{"compound": "niobium silicide Nb₂Si", "space_group": "P6̄2m", "method": "DFT-r2SCAN", "E_hull [meV/atom]": 111, "cohesive energy [eV atom⁻¹]": 6.39, "D(EF) [per eV per atom]": 0.98, "unenhanced Sommerfeld coefficient γ [mJ/(mol K²)]": 6.90, "density [g/cm3]": 7.19}
{"compound": "manganese bismuth telluride Mn₂BiTe", "space_group": "P6̄m2", "method": "DFT-r2SCAN", "E_hull [meV/atom]": 99, "cohesive energy [eV atom⁻¹]": 2.98, "D(EF) [per eV per atom]": 0.26, "unenhanced Sommerfeld coefficient γ [mJ/(mol K²)]": 2.44, "density [g/cm3]": 7.55, "ΔEf with SOC [eV atom⁻¹]": -0.214}
{"compound": "intermetallic Nb₂WMn", "space_group": "P4/mmm", "method": "DFT-r2SCAN", "E_hull [meV/atom]": 80, "cohesive energy [eV atom⁻¹]": 5.98, "D(EF) [per eV per atom]": 0.61, "unenhanced Sommerfeld coefficient γ [mJ/(mol K²)]": 5.72, "density [g/cm3]": 10.89, "ΔEf with SOC [eV atom⁻¹]": 0.043}
{"compound": "intermetallic Ag₃Au₂Bi₂", "space_group": "C2/m", "method": "DFT-r2SCAN", "E_hull [meV/atom]": 107, "cohesive energy [eV atom⁻¹]": 2.80, "D(EF) [per eV per atom]": 0.32, "unenhanced Sommerfeld coefficient γ [mJ/(mol K²)]": 5.25, "density [g/cm3]": 12.49, "ΔEf with SOC [eV atom⁻¹]": 0.080}
{"compound": "intermetallic HfCoNiPt", "space_group": "Pmmm", "method": "DFT-r2SCAN", "E_hull [meV/atom]": 66, "cohesive energy [eV atom⁻¹]": 5.97, "D(EF) [per eV per atom]": 0.31, "unenhanced Sommerfeld coefficient γ [mJ/(mol K²)]": 2.92, "density [g/cm3]": 14.74, "ΔEf with SOC [eV atom⁻¹]": -0.615}
{"compound": "intermetallic PtCu₅Au₆", "space_group": "Immm", "method": "DFT-r2SCAN", "E_hull [meV/atom]": 28, "cohesive energy [eV atom⁻¹]": 3.86, "D(EF) [per eV per atom]": 0.29, "unenhanced Sommerfeld coefficient γ [mJ/(mol K²)]": 8.0, "density [g/cm3]": 15.77, "ΔEf with SOC [eV atom⁻¹]": -0.060}
{"compound": "lanthanum nickel phosphide LaNi₈P₂", "space_group": "C2/m", "method": "DFT-r2SCAN", "E_hull [meV/atom]": 30, "cohesive energy [eV atom⁻¹]": 4.85, "D(EF) [per eV per atom]": 0.59, "unenhanced Sommerfeld coefficient γ [mJ/(mol K²)]": 15.3, "density [g/cm3]": 8.10}
{"compound": "intermetallic V₄Cr₃", "space_group": "R3̄m", "method": "DFT-r2SCAN", "E_hull [meV/atom]": 56, "cohesive energy [eV atom⁻¹]": 4.11, "D(EF) [per eV per atom]": 0.93, "unenhanced Sommerfeld coefficient γ [mJ/(mol K²)]": 15.40, "density [g/cm3]": 6.75}
{"compound": "hafnium zirconium nitride Hf₅ZrN₃", "space_group": "C2/m", "method": "DFT-r2SCAN", "E_hull [meV/atom]": 12, "cohesive energy [eV atom⁻¹]": 7.12, "D(EF) [per eV per atom]": 0.41, "unenhanced Sommerfeld coefficient γ [mJ/(mol K²)]": 8.64, "density [g/cm3]": 12.22, "ΔEf with SOC [eV atom⁻¹]": -1.353}
{"compound": "intermetallic Hf₃Pt₁₂Cu", "space_group": "P4/mmm", "method": "DFT-r2SCAN", "E_hull [meV/atom]": 0.0, "cohesive energy [eV atom⁻¹]": 6.60, "D(EF) [per eV per atom]": 0.55, "unenhanced Sommerfeld coefficient γ [mJ/(mol K²)]": 20.6, "density [g/cm3]": 19.46, "ΔEf with SOC [eV atom⁻¹]": -0.877}
{"compound": "intermetallic Mg₃PdZn₂", "space_group": "P4/mmm", "method": "DFT-r2SCAN", "E_hull [meV/atom]": 54, "cohesive energy [eV atom⁻¹]": 2.34, "D(EF) [per eV per atom]": 0.26, "unenhanced Sommerfeld coefficient γ [mJ/(mol K²)]": 3.66, "density [g/cm3]": 5.13}
{"compound": "Ba2AgSb3", "space_group": "Fmmm", "method": "r2SCAN+rVV10", "E_hull [meV/atom]": 94, "cohesive energy [eV atom⁻¹]": 3.49, "D(EF) [per eV per atom]": 0.30, "unenhanced Sommerfeld coefficient γ [mJ/(mol K²)]": 4.20, "density [g/cm3]": 6.07, "ΔEf with SOC [eV atom⁻¹]": -0.822}
{"compound": "Ti2Zn3", "space_group": "P4/m", "method": "DFT-r2SCAN", "E_hull [meV/atom]": 66, "cohesive energy [eV atom⁻¹]": 2.97, "D(EF) [per eV per atom]": 0.54, "unenhanced Sommerfeld coefficient γ [mJ/(mol K²)]": 6.35, "density [g/cm3]": 6.41}
{"compound": "Ca2Cu3Si5", "space_group": "Ibam", "method": "DFT-r2SCAN", "E_hull [meV/atom]": 51, "cohesive energy [eV atom⁻¹]": 4.27, "D(EF) [per eV per atom]": 0.22, "unenhanced Sommerfeld coefficient γ [mJ/(mol K²)]": 5.3, "density [g/cm3]": 4.22}
{"compound": "intermetallic Fe₂CoPt₈", "space_group": "C2/m", "method": "DFT-r2SCAN", "E_hull [meV/atom]": 50, "cohesive energy [eV atom⁻¹]": 5.62, "D(EF) [per eV per atom]": 0.71, "unenhanced Sommerfeld coefficient γ [mJ/(mol K²)]": 18.5, "density [g/cm3]": 17.94, "ΔEf with SOC [eV atom⁻¹]": -0.193}
{"compound": "intermetallic YbNiCu₄", "space_group": "F4̄3m", "method": "DFT-r2SCAN", "E_hull [meV/atom]": 108, "cohesive energy [eV atom⁻¹]": 3.78, "D(EF) [per eV per atom]": 0.58, "unenhanced Sommerfeld coefficient γ [mJ/(mol K²)]": 8.22, "density [g/cm3]": 9.82, "ΔEf with SOC [eV atom⁻¹]": -0.092}